Crystal & Space group & Theory & g(E$_F$) [per eV per atom] \\
\hline
PtPd$_2$Sc$_5$ & I4/mcm & DFT-r2SCAN & 1.03 \\
Al$_4$ZnIr$_3$La$_2$ & P-4m2 & DFT-r2SCAN & 0.71 \\
Co$_4$CrZr & F-43m & DFT-r2SCAN & 1.19 \\
In$_2$Pd$_3$IrLa$_2$ & P3m1 & DFT-r2SCAN & 0.45 \\
In$_4$AuPd & P4/mmm & DFT-r2SCAN & 0.30 \\
PtNi$_4$Sc & F-43m & DFT-r2SCAN & 0.96 \\
Ag$_2$GeSbS$_4$ & Pmn2$_1$ & DFT-r2SCAN & 0.15 \\
Al$_8$Pt$_3$Y$_3$ & C2/m & DFT-r2SCAN & 0.31 \\
RuFe$_3$Y$_2$ & P6$_3$/mmc & DFT-r2SCAN & 0.72 \\
TiRhAu & Cmcm & DFT-r2SCAN & 0.58 \\
La4CoIn12 & Im-3m & DFT-r2SCAN & 0.41 \\
Ga$_4$Pt$_4$La$_3$ & Immm & DFT-r2SCAN & 0.47 \\
Ba3Ga2SnSi & Imm2 & DFT-r2SCAN & 0.33 \\
Ga$_5$Pd$_2$Mg & Immm & DFT-r2SCAN & 0.31 \\
Hg$_2$LuGd & P4/mmm & DFT-r2SCAN & 0.75 \\
GaAgPd$_6$ & P4/mmm & DFT-r2SCAN & 0.91 \\
ZnLa & Pnma & DFT-r2SCAN & 0.59 \\
Rh$_4$Mg$_7$La$_3$ & C2/m & DFT-r2SCAN & 0.46 \\
Pd$_2$La$_2$Te & P4/mbm & r²SCAN+rVV10 & 0.31 \\
In$_6$AgRhBa$_2$ & P-3m1 & DFT-r2SCAN & 0.56 \\
Rh$_2$SrSb$_2$ & C2/m & DFT-r2SCAN & 0.37 \\
Au$_2$Cu$_2$Hf & R-3m & DFT-r2SCAN & 0.45 \\
Ba12Pt2Au5 & C2/m & DFT-r2SCAN & 0.76 \\
TiPd5Zn4 & P4/mmm & DFT-r2SCAN & 0.37 \\
Al$_3$Hf$_5$C & P6$_3$/mcm & DFT-r2SCAN & 0.67 \\
Zr6CBi & R-3 & DFT-r2SCAN & 0.42 \\
Al$_2$Ir$_3$Mg & Cmmm & DFT-r2SCAN & 0.17 \\
Zn$_2$MoHf$_3$ & Cmmm & DFT-r2SCAN & 0.76 \\
Ga$_{16}$Ir$_3$La$_4$ & P4/mmm & DFT-r2SCAN & 0.16 \\
Rh$_5$Zr$_3$Si$_2$ & P4/mbm & DFT-r2SCAN & 0.60 \\
AgPd$_4$La$_2$Sb$_3$ & P-4m2 & DFT-r2SCAN & 0.33 \\
Zn$_2$Cu$_4$Ba$_3$ & C2/m & DFT-r2SCAN & 0.59 \\